## trigonal IrO$_2$ (iridium(IV) oxide) (P$\bar{3}$m1, trigonal)
r2SCAN+rVV10 results
remark: the magnetic order is undecided
net magnetic moment: 0.38 μB per formula unit

## Li2FeCoO4 (C2/m)
DFT-PBEsol results
remark: doubtful; another spin order may be lower
net magnetic moment: 4.81 μB per formula unit

## SbSi3Te6 (P21/m)
r2SCAN+rVV10 results
net magnetic moment: 0.00 μB per formula unit

## BiMo3Te3 (Imma)
r2SCAN+rVV10 results
net magnetic moment: 0.00 μB per formula unit

## CdSc2S4 (Fd-3m)
DFT-r2SCAN results
net magnetic moment: 0.00 μB per formula unit

## rhombohedral ErKTe$_2$ (R$\bar{3}$m, rhombohedral)
LDA+U+SOC results
remark: doubtful: the run may have ended in a false, metastable or unconverged electronic or spin state; other calculations of this phase find no net moment
net magnetic moment: 2.86 μB per formula unit

## trigonal NiCo$_2$Mn$_3$ (P$\bar{3}$m1, trigonal)
PW91 results
net magnetic moment: 13.11 μB per formula unit

## monoclinic Ga$_3$Te$_4$Cl (Cm, monoclinic)
r2SCAN+rVV10 results
net magnetic moment: 0.00 μB per formula unit

## orthorhombic Co$_3$Fe$_4$Mn (Cmm2, orthorhombic)
DFT-r2SCAN results
remark: another spin order may be lower
net magnetic moment: 19.43 μB per formula unit

## orthorhombic AlPd$_2$ (Pnma, orthorhombic)
DFT-r2SCAN results
net magnetic moment: 0.00 μB per formula unit

## Cr2TcS4 (C2/m)
DFT-r2SCAN results
remark: the magnetic order is undecided
net magnetic moment: 0.00 μB per formula unit

## VSbO5 (Pnma)
r2SCAN+U+rVV10 results
net magnetic moment: 0.00 μB per formula unit

## monoclinic BeB$_6$C (C2/m, monoclinic)
DFT-r2SCAN results
net magnetic moment: 0.00 μB per formula unit

## orthorhombic Ni$_3$TlS$_4$ (Fmm2, orthorhombic)
DFT-r2SCAN results
remark: the magnetic order is undecided
net magnetic moment: 1.00 μB per formula unit

## AlV$_4$C$_3$ MAX phase
DFT-r2SCAN results
net magnetic moment: 0.00 μB per formula unit

## orthorhombic PaSr$_2$N$_3$ (Fddd, orthorhombic)
r2SCAN+rVV10 results
net magnetic moment: 0.00 μB per formula unit

## γ-MnO2 (C2/m)
DFT-PBE results
net magnetic moment: 0.00 μB per formula unit

## rhombohedral chromic chloride
mBEEF results
net magnetic moment: 3.0 μB per formula unit

## rhombohedral Zn$_3$CdS$_4$ (R3m, rhombohedral)
r2SCAN+rVV10 results
net magnetic moment: 0.00 μB per formula unit

## hexagonal AlNi$_2$Tb (P6$_3$/mmc, hexagonal)
DFT-r2SCAN results
remark: 4f moments left out
net magnetic moment: 0.00 μB per formula unit

## orthorhombic VCuSSe (Pmm2, orthorhombic)
DFT-PBEsol results
remark: another spin order may be lower
net magnetic moment: 2.0 μB per formula unit

## Sn7SiO16 (Immm)
DFT-r2SCAN results
net magnetic moment: 0.00 μB per formula unit

## MoBO3 (P6322)
DFT-r2SCAN results
net magnetic moment: 0.00 μB per formula unit

## monoclinic CdVBr$_4$ (C2/m, monoclinic)
r2SCAN+D3(BJ) results
remark: other calculations of this phase find no net moment
net magnetic moment: 3.0 μB per formula unit